Compound & Space group & Functional & Result \\
\hline
Ho2ZnS4 & Pnma & DFT-r2SCAN & root-mean-square displacement of Ho along one axis at 298 K 0.094 Å; root-mean-square displacement of Zn along one axis at 298 K 0.111 Å; root-mean-square displacement of S along one axis at 298 K 0.096 Å \\
monoclinic B$_8$O & Cm & DFT-r2SCAN & root-mean-square displacement of B along one axis at 298 K 0.056 Å; root-mean-square displacement of O along one axis at 298 K 0.055 Å \\
tetragonal RbMg$_4$Sb$_3$ & P4/mmm & r²SCAN+rVV10 & root-mean-square displacement of Rb along one axis at 298 K 0.188 Å; root-mean-square displacement of Mg along one axis at 298 K 0.125 Å; root-mean-square displacement of Sb along one axis at 298 K 0.113 Å \\
orthorhombic Al$_2$GeO$_4$ & Ama2 & DFT-r2SCAN & root-mean-square displacement of Al along one axis at 298 K 0.079 Å; root-mean-square displacement of Ge along one axis at 298 K 0.085 Å; root-mean-square displacement of O along one axis at 298 K 0.097 Å \\
cubic K$_8$TiAs$_4$ & Fd$\bar{3}$m & r²SCAN+rVV10 & root-mean-square displacement of K along one axis at 298 K 0.159 Å; root-mean-square displacement of Ti along one axis at 298 K 0.107 Å; root-mean-square displacement of As along one axis at 298 K 0.123 Å \\
monoclinic Ag$_2$NiMnO$_4$ & P2/m & r²SCAN+U & root-mean-square displacement of Ag along one axis at 298 K 0.089 Å; root-mean-square displacement of Ni along one axis at 298 K 0.071 Å; root-mean-square displacement of Mn along one axis at 298 K 0.063 Å; root-mean-square displacement of O along one axis at 298 K 0.076 Å \\
Ca2FeNbO6 & P21/c & r²SCAN+U & root-mean-square displacement of Ca along one axis at 298 K 0.083 Å; root-mean-square displacement of Fe along one axis at 298 K 0.064 Å; root-mean-square displacement of Nb along one axis at 298 K 0.057 Å; root-mean-square displacement of O along one axis at 298 K 0.080 Å \\
monoclinic Al$_4$SiO$_8$ & C2/m & DFT-r2SCAN & root-mean-square displacement of Al along one axis at 298 K 0.056 Å; root-mean-square displacement of Si along one axis at 298 K 0.055 Å; root-mean-square displacement of O along one axis at 298 K 0.063 Å \\